DFT results

compound & symmetry & case & theory & remark & result \\
\hline
tetragonal As2DyNi4 & P4_2/mnm, No. 136 & - & DFT (r2SCAN) & - & plasma frequency along the a axis 2.4 eV; ħω_p,c 3.6 eV \\
triclinic Cl6Cu2NiRb2 & P-1, No. 2 & - & hybrid DFT (HSE06) & - & theoretical lowest direct bandgap 3.18 eV \\
triclinic C22H24S2 & P-1, No. 2 & - & PBEsol+D3(BJ) & doubtful & m_e* 4.51 mₑ \\
rhombohedral HgSTe4Zn4 & R3m, No. 160 & -0.5% uniaxial strain along [1-100] & Stillinger-Weber (force field) & - & frequency of the lowest Γ-point optical mode (negative values denote imaginary frequencies) 30.34 1/cm \\
tetragonal Co3Cu & I4/mmm, No. 139 & - & hybrid DFT (HSE06) & - & frequency of the lowest Γ-point optical mode (negative values denote imaginary frequencies) -207.3 1/cm \\
PtHfO4 & P2/c & - & r²SCAN, at 300 K with vibrations & - & phonon-corrected volume V at room temperature from the r2SCAN meta-GGA 11.69 A^3/atom \\
tetragonal Mg4SSe2Te & P-4m2, No. 115 & - & DFT (r2SCAN) & - & enthalpy of formation -1.39 eV atom⁻¹ \\
YCo9Si2 & I41/amd & - & r²SCAN + SOC & - & spin magnetization 1.01 T \\
orthorhombic CuMnPtRh & Pmmm, No. 47 & - & DFT (r2SCAN) & - & principal EFG component V_zz at the Mn site 1.63 ×10²¹ V/m²; absolute value of the nuclear quadrupole coupling constant of manganese 13.0 MHz; max. NQR freq. (Mn) 3.87 MHz; principal EFG component V_zz at the Rh site -3.36 ×10²¹ V/m²; EFG asymmetry parameter η at the Rh site 0.36 \\
monoclinic Cs3O12S3Yb & Cc, No. 9 & - & DFT (r2SCAN) & - & density-of-states mass of conduction electrons 22 mₑ; conduction band effective density of states N_c at room temperature 2.7e+21 per cm³; energy separation to the next conduction band of the same spin 4.90 eV; hole DOS effective mass 21 mₑ; valence band effective density of states N_v at room temperature 2.4e+21 per cm³; valence-band separation E_v1 − E_v2 within the VBM spin channel 0.05 eV \\
orthorhombic AgCo2F8Ga & Cmmm, No. 65 & V_{Co}^×, 24-atom cell & DFT (PBEsol) & not the ground state; doubtful: the moment doesn't fit the electron count, so bands are partly filled on this k-mesh & theoretical width of the largest electronic gap close to E_F 0.543 eV; theoretical HOMO-LUMO energy gap ΔE_HL 0.000 eV \\
cubic BaCsHfNbO6 & F-43m, No. 216 & - & r²SCAN, of the electrons alone, at long wavelengths & - & refractive index anisotropy (Δn) 0.000; optical refractive index 2.242 \\